Computed values

the NbGa3–GaP(001) interface was studied in DFT-r2SCAN, where its interface energy equals 0.89 J m-2.

Within r2SCAN+rVV10, cubic LaP(100) on a cubic GaSb(100) substrate is found to have a work of separation of 1.00 J m-2, a shortest distance across the interface of 2.39 Å and an interface dipole of -0.97 eV.

Within DFT-r2SCAN, IrRu2Ba3O9 [R-3m, no. 166] (remark: metallic, and in good metals electrons carry most of the heat) is found to have a bulk modulus divided by modulus of rigidity of 2.40, a speed of sound (longitudinal) of 4.84 km/s, a transverse speed of sound of 2.51 km/s, a Debye-averaged speed of sound of 2.81 km/s, a Debye temperature of 347 K and a minimum lattice thermal conductivity κ_min of 0.95 W/(m K).

A vacant O site in Zn2Te3O8 [C2/c, no. 15] (8f site at (0.08, 0.09, 0.35), most favorable growth conditions for the defect) was studied in r2SCAN with HSE06 band edges (remark: further charges may be stable), where its energy of defect formation with the Fermi level at the gap centre equals 1.33 eV.

Heusler AlTiNi2 was studied in DFT-r2SCAN, where its average linear thermal expansivity at T = 300 K equals 10.8 ppm/°C, its mean coefficient of linear thermal expansion from 300 to 1000 K equals 11.6 ppm/°C, its mean linear CTE at 300 K (full QHA) equals 11.4 ppm/°C, its electronic component αe of the coefficient of thermal expansion equals 0.1 ppm/°C, its average Gruneisen parameter at 300 K equals 1.87 and its (∂P/∂T)_V at 300 K equals 5.7 MPa/K.

Zn9Y3Si2 [Immm, no. 71] was studied in DFT-r2SCAN, where its average imaginary part of the interband relative permittivity (800–2500 nm) equals 41.

PdMnGe [P-62m, no. 189] was studied in DFT-r2SCAN, where its interband contribution to ε2 at 3 eV equals 13 and its interband contribution to ε2 at 5 eV equals 8.1.

Within DFT-HSE06, tungsten monohydride (WH) [P63/mmc, no. 194] (-1.5% (0001) biaxial strain) is found to have an average volume per atom of 8.5 Å^3/atom.

Within PET-OMat-S (machine-learned potential), Sn substituting for Al (site 1 of 4) in GaAl2AsSb2 [P3m1] (1 in 16) is found to have a ΔE_sub of 0.86 eV.

Within DFT-r2SCAN, discandium carbide (Sc2C) [P-31m, no. 162] is found to have an electron occupation of the 3d subshell per scandium atom of 1.7, an occupied Sc 3d band center relative to the Fermi level of -1.77 eV, an electron occupation of the 2p subshell per carbon atom of 3.6 and an occupied C 2p band center relative to the Fermi level of -2.42 eV.

Cu3Ca [R-3m, no. 166] was studied in r2SCAN+SOC, where its formation enthalpy equals -0.08 eV/atom.

Fe13Ge3 [Pm-3m, no. 221] was studied in PBEsol+DMFT, where its largest long-lived d-shell local moment in the paramagnetic state equals 2.425 Bohr magnetons and its largest instantaneous d-shell magnetic moment equals 2.653 Bohr magnetons.

Within DFT-r2SCAN, ZnMgNa2F6 [P21/c, no. 14] is found to have a shortest Mg–F bond length of 1.98 Å, a shortest Zn–F bond length of 2.03 Å and a shortest Na–F bond length of 2.27 Å.

Mn2TiV3(PO4)6 [P1] was studied in r2SCAN+U, where its Ti-site Vzz equals 0.70 ×10²¹ V/m², its ηQ(Ti) equals 0.67, its Ti quadrupolar coupling magnitude equals 4.16 MHz and its max. NQR freq. (Ti) equals 0.849 MHz.

InPtDy [P-62m, no. 189] was studied in DFT-r2SCAN, where its shear elastic modulus equals 34.9 GPa, its Young's modulus E equals 94.8 GPa, its Poisson's coefficient ν equals 0.36, its D_calc equals 12.2 g cm⁻³, its bulk modulus under hydrostatic loading equals 110 GPa and its universal elastic anisotropy index equals 0.83.

Within r2SCAN + SOC, SbTeSe [C2/m, no. 12] (remark: The undoped crystal's own electrons and holes change the coefficient by 10 μV/K or more up to 10¹⁹ per cm³ at 300 K, up to 10²⁰ at 600 K and up to 10²⁰ at 900 K, and the second set's often at heavier doping and lower temperature too. Those values, of which some even have their sign reversed, hang on the overlap, and on giving electrons and holes the same relaxation time. r2SCAN can close a real gap. HSE06 gives these bands a gap of 0.21 eV) is found to have a smallest eigenvalue of the σ/τ tensor at zero doping and 300 K of 0.92 ×10¹⁸ per Ω m s, a smallest eigenvalue of the σ/τ tensor at zero doping and 600 K of 2.9 ×10¹⁸ per Ω m s and a smallest eigenvalue of the σ/τ tensor at zero doping and 900 K of 6.0 ×10¹⁸ per Ω m s.